DFT-r2SCAN predicts that KEuPO₄ in Pnma has a cell volume V of 391.7 Å³ and a number of formula units Z of 4. DFT-HSE06 gives Na₂CN₂ in C2/m a cell volume V of 131.4 Å³ and a number of atoms in the cell of 10. DFT-PBE gives Zn₄Bi₃Sb in P6̄m2 a cell volume V of 201.9 Å³ and a number of atoms in the cell of 8. DFT-HSE06 gives Al₄NAs₂Sb in I4̄ a cell volume V (Z = 2) of 322.1 Å³. r2SCAN+U predicts that Cd₆MnO₈ in Fm3̄m has a cell volume V (60 atoms) of 795.0 Å³. vdW-DF3-opt2 predicts that NbTeSe in P3m1 has a cell volume V of 71.34 Å³, a number of formula units Z of 1 and a volume per atom of 23.78 Å³. DFT-r2SCAN gives NaMn₂SbSe in I4mm a cell volume V of 257.9 Å³ and a number of atoms in the cell of 10. PET-OMAD-S (machine-learned potential) predicts that Cu3Sn in I4/mmm has a cell volume V (8 atoms) of 110.6 Å³ and a volume per atom of 13.82 Å³. MACE-MPA-0 (machine-learned potential) gives ZrSbSe in Immm a cell volume V of 280.5 Å³ and a number of formula units Z of 4. DFT-r2SCAN gives Pd2BiAs in P21/c a cell volume V (Z = 4) of 316.3 Å³ and a volume per atom of 19.77 Å³. DFT-HSE06 gives Zr₃Ti₃Ge₂As in P6̄2m a cell volume V of 159.9 Å³ and a number of formula units Z of 1. SCAN predicts that rhombohedral B4C in R-3m has a cell volume V (hexagonal axes, Z = 9) of 329.4 Å³.